Calculated properties

Within HSE06+D3, rhombohedral BrINa<sub>4</sub>Pb<sub>2</sub>Sb<sub>2</sub> in R3m is found to have a theoretical minimum direct energy gap of 1.11 eV, a calculated density of 5.40 g cm⁻³ and an energy above the convex hull of competing phases of 70 meV atom⁻¹.